Calculations on Ca2Pt4Sn3Sb [P-4m2] with r2SCAN meta-GGA yield a states at Fermi level with spin-orbit coupling of 0.42 per eV per atom.
Calculations on K3PbCd2F9 (potassium lead cadmium fluoride) [P-3m1] with r2SCAN meta-GGA yield a field gradient Vzz (Pb) of -15.5 ×10²¹ V/m², a field gradient's asymmetry (Pb) of 0.00, a field gradient Vzz (Cd) of 1.62 ×10²¹ V/m² and a field gradient's asymmetry (Cd) of 0.00.
With DFT (PBEsol), we obtain for Zr2SbS [R3m] an elastic constant C13 of 103.1 GPa, an elastic constant C33 of 204.9 GPa, an elastic constant C44 of 94.36 GPa, a Drude plasma energy (mean over directions) of 4.676 eV, a Drude plasma energy (in the basal plane) of 4.704 eV and a Drude plasma energy (along c) of 4.619 eV.
Calculations on Te vacancy in Mg2ZnTe3 [Cc] (site 4a at 0.38 0.08 0.14) with r2SCAN+rVV10 with HSE06 band edges yield a zero phonon line (hole capture at charge +1) of 1.56 eV, a relaxation energy (hole capture at charge +1) of 1.20 eV, a mean phonon energy (hole capture at charge +1) of 18 meV, a lower bound on the Huang Rhys factor (hole capture at charge +1) of 67.0 and a classical barrier to nonradiative capture (hole capture at charge +1) of 0.03 eV.
Calculations on the La-Cu-Al compound LaCu11Al [C2/m] with r2SCAN meta-GGA yield an absorption of a small sphere in water (400 to 700 nm) of 19 μm²/μm³ and an absorption of a small sphere in water (700 to 1350 nm) of 2.9 μm²/μm³.
With r2SCAN meta-GGA, we obtain for the Sr-Au-Ga-Al compound Sr2Au3GaAl4 [P-4m2] an electrons per atom (filled shells, Al 3p) of 2.5 and a band centre from the Fermi level (filled shells, Al 3p) of -2.96 eV.
Calculations on hexagonal La2O3 with r2SCAN meta-GGA yield a mean linear thermal expansion (100 K) of 8.3 ppm/K, a mean linear thermal expansion (200 K) of 12.0 ppm/K, a mean linear thermal expansion (300 K) of 13.2 ppm/K, a mean linear thermal expansion (400 K) of 13.7 ppm/K, a mean linear thermal expansion (500 K) of 14.0 ppm/K and a mean linear thermal expansion (700 K) of 14.2 ppm/K. In the lab, it shows a linear thermal expansion coefficient of 11.9 10⁻⁶/K (hexagonal).
Calculations on Tl3InSb2Se6 [C2/m] with r2SCAN+rVV10 yield a formation energy of -0.47 eV/atom.
With SevenNet-l3i5 (machine-learned potential), we obtain for TiNbMoCu [Pmmm] (+1.5% biaxial strain in the (001) plane, other dimensions held) an energy relative to the unstrained cell of 7.019 meV/atom and a mean in-plane stress, positive in tension of 4.582 GPa.
With r2SCAN meta-GGA, we obtain for CuMnTeS [R3m] (at 300 K) (remark: metallic, and in good metals electrons carry most of the heat; the lattice part leaves out scattering by electrons, so may be too high) a lattice thermal conductivity (a) of 6.0 W/(m K), a lattice thermal conductivity (b) of 6.0 W/(m K) and a lattice thermal conductivity (c) of 5.2 W/(m K).
Calculations on the junction between AlxGa1−xN (x = 0.375) and AlxGa1−xN (x = 0.0625), coherently strained to (0001)-oriented AlN with HSE06 + SOC yield an electron barrier from the first layer into the second of -0.373 eV, a calculated first layer's gap of 4.133 eV and a calculated second layer's gap of 3.453 eV.
With r2SCAN with HSE06 band edges, we obtain for a vacant O site (Va_{O}) in SrTiO3 (strontium titanium oxide) [R-3c] (at the defect's most favorable μ limit) (remark: further charges may be stable; By its imaginary polar vibration the perfect crystal would distort at 0 K, and these numbers are for the undistorted form) a formation energy with Fermi level at valence band top (charge +2) of -6.46 eV, a formation energy with Fermi level at valence band top (charge +1) of -3.06 eV and a formation energy with Fermi level at valence band top (charge 0) of 0.34 eV.
With r2SCAN+rVV10 and r2SCAN, we obtain for NH4BAsO4F [Cc] (remark: signs depend on the cell's orientation) a piezoelectric stress coefficient (e11) of 0.03 C/m², a piezoelectric stress coefficient (e12) of 0.07 C/m², a piezoelectric stress coefficient (e13) of 0.05 C/m², a piezoelectric stress coefficient (e15) of -0.01 C/m², a piezoelectric stress coefficient (e24) of 0.01 C/m² and a piezoelectric stress coefficient (e26) of 0.15 C/m².
Calculations on the Ba-Cu-Sn compound BaCu2Sn [P6_3/mmc] with r2SCAN meta-GGA yield a states at Fermi level with spin-orbit coupling of 0.36 per eV per atom.
Calculations on the Y-Co-Al compound YCoAl2 [Cmcm] with HSE12s yield a density of states within about 0.2 eV of the Fermi level of 0.551 states/eV per atom.
With r2SCAN and r2SCAN+rVV10, we obtain for HgCd4S5 [R3m] (remark: signs depend on the cell's orientation) an electrons' part of the Pockels coefficient (r22) of 2.76 pm/V, an electrons' part of the Pockels coefficient (r33) of -2.89 pm/V, an electrons' part of the Pockels coefficient (r13) of 1.52 pm/V and an electrons' part of the Pockels coefficient (r51) of 1.58 pm/V.
Calculations on Cl replacing O (Cl_{O}) in AlTaO4 (aluminum tantalum oxide) [I4_1md] (site multiplicity 8, Wyckoff letter b, coordinates 0, 0.2, 0.25) with r2SCAN with HSE06 band edges (remark: further charges may be stable) yield an emission width at 300 K (hole capture at charge 0) of 0.67 eV.
Calculations on YCo3O6 (yttrium cobalt oxide) [C2/c] with r2SCAN meta-GGA yield a volume of 10.7 Å³/atom.
Calculations on AgTi4S8 [R-3m] with r2SCAN meta-GGA yield a permittivity at 633 nm (ε1) of 5.8 and a permittivity at 633 nm (ε2) of 8.8.
With r2SCAN+rVV10, we obtain for C10H8CdN2O2S2 [P21/c] a rms displacement along one axis at 0 K (N) of 0.058 Å, a rms displacement along one axis at 0 K (H) of 0.137 Å, a rms displacement along one axis at 0 K (Cd) of 0.047 Å, a rms displacement along one axis at 0 K (C) of 0.067 Å, a rms displacement along one axis at 0 K (O) of 0.066 Å and a rms displacement along one axis at 0 K (S) of 0.060 Å.
Calculations on TaPdTe2 [P21/c] with r2SCAN+rVV10 yield a states at the Fermi level of 0.33 per eV per atom.
Calculations on C6H5AgN2S [P2_12_12_1] with r2SCAN+rVV10 yield an exfoliation energy without relaxing the layer of 19.7 meV/Å², a layer spacing in the crystal of 8.75 Å and a shortest contact between layers of 2.42 Å.
Calculations on EuI3O9 [P21/c] with r2SCAN meta-GGA yield a sizes of spin moments (with spin-orbit coupling, Eu) of 5.95 μB and a net spin moment (with spin-orbit coupling) of 5.98 μB per formula unit.
Calculations on BaPtSi (barium platinum silicide) [P2_13] with r2SCAN + SOC (remark: The undoped crystal's own electrons and holes change the coefficient by 10 μV/K or more up to 10²¹ per cm³ at 300 K, up to 10²¹ at 600 K and up to 10²¹ at 900 K, and the second set's often at heavier doping and lower temperature too. Those values hang on the overlap, and on giving electrons and holes the same relaxation time. HSE06 gives these bands no gap) yield a undoped carriers of each sign (300 K) of 1e+21 per cm³, a undoped carriers of each sign (600 K) of 1.1e+21 per cm³ and a undoped carriers of each sign (900 K) of 1.1e+21 per cm³.